DFT results

## Cs5P5Se12 (space group P-4)
SCAN results
volume of the conventional unit cell (Z = 2): 1512 Å³

## BeAg2GeTe4 (space group I-42m, #121)
PBEsol results
unit cell volume: 448.3 Å³
number of atoms in the cell: 16

## NaLiNb2O6 (space group R3, #146)
PBEsol results
cell volume V (hexagonal axes): 340.7 Å³
number of formula units Z: 3
volume per atom: 11.36 Å³

## Ni2Rh (space group C2/c, #15)
r²SCAN results
volume of the unit cell: 142.0 Å³
number of formula units Z: 4
volume per atom: 11.83 Å³

## half-Heusler HfNiSi
PBE results
unit cell volume: 194.5 Å³
number of formula units Z: 4

## AgLi2LaBi2 (space group P-3m1, #164)
HSE06 results
conventional cell volume: 145.4 Å³
number of atoms in the cell: 6

## rock-salt aluminium arsenide
PBEsol results
unit cell volume: 145.1 Å³
number of atoms in the cell: 8

## Ag3TaSe4 (space group P-43m, #215)
PBEsol results
volume of the unit cell (Z = 1): 227.8 Å³
volume per atom: 28.48 Å³

## MgBi2TiO6 (space group R-3, #148)
revPBE results
volume of the conventional unit cell (hexagonal axes, Z = 3): 393.3 Å³
volume per atom: 13.11 Å³

## Ti4CN3 (space group Cmmm, #65)
r²SCAN results
volume of the unit cell (Z = 2): 154.8 Å³

## Al3As2Sb (space group P3m1, #156)
PET-MAD-S 1.6 (machine-learned potential) results
cell volume: 300.6 Å³
number of formula units Z: 2
volume per atom: 25.05 Å³

## double perovskite lanthanum zinc titanate
r²SCAN results
cell volume: 248.2 Å³
number of formula units Z: 2

## TaVS5 (space group Pm)
PET-OMat-S (machine-learned potential) results
volume of the conventional unit cell (Z = 1): 152.1 Å³

## monoclinic hafnium(IV) oxide (space group P2_1/c, #14)
PBEsol results
volume of the conventional unit cell: 137.0 Å³
number of formula units Z: 4

## AgTaSe3 (space group Cmcm, #63)
r²SCAN results
unit cell volume (Z = 4): 427.6 Å³

## Lu2PtAg (space group P4/mmm, #123)
PET-OMat-S (machine-learned potential) results
volume of the conventional unit cell (Z = 1): 85.53 Å³